First-principles data

Formula; Symmetry; Theory; Electronic heat capacity coefficient [mJ/(mol K²)]
HfZrCo2Zn; Imm2; PBEsol+DMFT; 11.800